First-principles data

DFT (r2SCAN) run on SrNi6In6 (space group Immm) finished: C_abs/V of a small sphere in water (400–700 nm) = 19 μm²/μm³, C_abs/V of a small sphere in water (700–1350 nm) = 4.7 μm²/μm³
DFT (r2SCAN) run on NiCu2P (space group R3m) finished: C_abs/V of a small sphere in water (400–700 nm) = 20 μm²/μm³, C_abs/V of a small sphere in water (700–1350 nm) = 4.7 μm²/μm³
DFT (r2SCAN) run on CaC2-type CeC2 finished: C_abs/V of a small sphere in water (400–700 nm) = 44 μm²/μm³, C_abs/V of a small sphere in water (700–1350 nm) = 7.3 μm²/μm³
DFT (r2SCAN) run on Mo5B2As (space group I4/mcm) finished: C_abs/V of a small sphere in water (400–700 nm) = 17 μm²/μm³, C_abs/V of a small sphere in water (700–1350 nm) = 2.8 μm²/μm³
DFT (r2SCAN) run on TiTa2Nb (space group Fm-3m) finished: C_abs/V of a small sphere in water (400–700 nm) = 16 μm²/μm³, C_abs/V of a small sphere in water (700–1350 nm) = 4.9 μm²/μm³
DFT (r2SCAN) run on Rh6Zn5Al (space group Cmmm) finished: C_abs/V of a small sphere in water (400–700 nm) = 20 μm²/μm³, C_abs/V of a small sphere in water (700–1350 nm) = 7.7 μm²/μm³
DFT (r2SCAN) run on La3Pt7Ga4 (space group C2/m) finished: C_abs/V of a small sphere in water (400–700 nm) = 15 μm²/μm³, C_abs/V of a small sphere in water (700–1350 nm) = 5.7 μm²/μm³
DFT (r2SCAN) run on SrPd7Sb2P2 (space group C2/m) finished: C_abs/V of a small sphere in water (400–700 nm) = 23 μm²/μm³, C_abs/V of a small sphere in water (700–1350 nm) = 6.7 μm²/μm³
DFT (r2SCAN) run on SrIr4SnP2 (space group P4/mmm) finished: C_abs/V of a small sphere in water (400–700 nm) = 14 μm²/μm³, C_abs/V of a small sphere in water (700–1350 nm) = 7.7 μm²/μm³
DFT (r2SCAN) run on ThNi2H2 (space group P6/mmm) finished: C_abs/V of a small sphere in water (400–700 nm) = 22 μm²/μm³, C_abs/V of a small sphere in water (700–1350 nm) = 4.3 μm²/μm³
DFT (r2SCAN) run on V3WMo8 (space group Immm) finished: C_abs/V of a small sphere in water (400–700 nm) = 9.9 μm²/μm³, C_abs/V of a small sphere in water (700–1350 nm) = 3.8 μm²/μm³
r2SCAN+rVV10 run on NaCl-type SmBi finished: C_abs/V of a small sphere in water (400–700 nm) = 12 μm²/μm³, C_abs/V of a small sphere in water (700–1350 nm) = 5.2 μm²/μm³
DFT (r2SCAN) run on Sc2HfCuAu2Zn3 (space group Amm2) finished: C_abs/V of a small sphere in water (400–700 nm) = 19 μm²/μm³, C_abs/V of a small sphere in water (700–1350 nm) = 5.1 μm²/μm³
DFT (r2SCAN) run on CaMg8Al4 (space group I4/mmm) finished: C_abs/V of a small sphere in water (400–700 nm) = 8.2 μm²/μm³, C_abs/V of a small sphere in water (700–1350 nm) = 2.1 μm²/μm³
DFT (r2SCAN) run on Y3Ir2Zn (space group P4/mmm) finished: C_abs/V of a small sphere in water (400–700 nm) = 23 μm²/μm³, C_abs/V of a small sphere in water (700–1350 nm) = 4.8 μm²/μm³
DFT (r2SCAN) run on Mg3Pd2Ga (space group P4/mmm) finished: C_abs/V of a small sphere in water (400–700 nm) = 19 μm²/μm³, C_abs/V of a small sphere in water (700–1350 nm) = 2.7 μm²/μm³
DFT (r2SCAN) run on Ti6Ir2In (space group C2/m) finished: C_abs/V of a small sphere in water (400–700 nm) = 12 μm²/μm³, C_abs/V of a small sphere in water (700–1350 nm) = 3.8 μm²/μm³
DFT (r2SCAN) run on Hf2CoRh (space group P4/mmm) finished: C_abs/V of a small sphere in water (400–700 nm) = 14 μm²/μm³, C_abs/V of a small sphere in water (700–1350 nm) = 7.3 μm²/μm³
DFT (r2SCAN) run on MgV4GaC2 (space group P-6m2) finished: C_abs/V of a small sphere in water (400–700 nm) = 13 μm²/μm³, C_abs/V of a small sphere in water (700–1350 nm) = 5.8 μm²/μm³
r2SCAN+rVV10 run on La4SnPS2 (space group P2/m) finished: C_abs/V of a small sphere in water (400–700 nm) = 15 μm²/μm³, C_abs/V of a small sphere in water (700–1350 nm) = 9.2 μm²/μm³
DFT (r2SCAN) run on Ca6Ag5In (space group Cmmm) finished: C_abs/V of a small sphere in water (400–700 nm) = 44 μm²/μm³, C_abs/V of a small sphere in water (700–1350 nm) = 5.7 μm²/μm³
DFT (r2SCAN) run on CaRuIrGa2 (space group P4/nmm) finished: C_abs/V of a small sphere in water (400–700 nm) = 17 μm²/μm³, C_abs/V of a small sphere in water (700–1350 nm) = 4.1 μm²/μm³
DFT (r2SCAN) run on IrCu4Zn4 (space group I4/mmm) finished: C_abs/V of a small sphere in water (400–700 nm) = 18 μm²/μm³, C_abs/V of a small sphere in water (700–1350 nm) = 4.5 μm²/μm³
DFT (r2SCAN) run on Y2Pd5Ag (space group Pbam) finished: C_abs/V of a small sphere in water (400–700 nm) = 9.9 μm²/μm³, C_abs/V of a small sphere in water (700–1350 nm) = 2.7 μm²/μm³
DFT (r2SCAN) run on Sr2PdPt3Sn4 (space group P-4m2) finished: C_abs/V of a small sphere in water (400–700 nm) = 32 μm²/μm³, C_abs/V of a small sphere in water (700–1350 nm) = 5.1 μm²/μm³
DFT (r2SCAN) run on TmCuGe (space group P6_3/mmc) finished: C_abs/V of a small sphere in water (400–700 nm) = 21 μm²/μm³, C_abs/V of a small sphere in water (700–1350 nm) = 3.8 μm²/μm³
DFT (r2SCAN) run on La2ZnRhO6 (space group R-3) finished: C_abs/V of a small sphere in water (400–700 nm) = 4.0 μm²/μm³, C_abs/V of a small sphere in water (700–1350 nm) = 1.1 μm²/μm³
DFT (r2SCAN) run on Y2Al3 (space group Immm) finished: C_abs/V of a small sphere in water (400–700 nm) = 15 μm²/μm³, C_abs/V of a small sphere in water (700–1350 nm) = 5.4 μm²/μm³
DFT (r2SCAN) run on MoPd12Zn3 (space group P4/mmm) finished: C_abs/V of a small sphere in water (400–700 nm) = 13 μm²/μm³, C_abs/V of a small sphere in water (700–1350 nm) = 3.2 μm²/μm³
r2SCAN+rVV10 run on Rb3Ag2MgBr9 (space group P-3m1) finished: C_abs/V of a small sphere in water (400–700 nm) = 7.2 μm²/μm³, C_abs/V of a small sphere in water (700–1350 nm) = 26 μm²/μm³
DFT (r2SCAN) run on HfZn2Ge (space group P4/mmm) finished: C_abs/V of a small sphere in water (400–700 nm) = 11 μm²/μm³, C_abs/V of a small sphere in water (700–1350 nm) = 6.7 μm²/μm³
DFT (r2SCAN) run on TiRhIrCu (space group Pmmm) finished: C_abs/V of a small sphere in water (400–700 nm) = 6.6 μm²/μm³, C_abs/V of a small sphere in water (700–1350 nm) = 3.0 μm²/μm³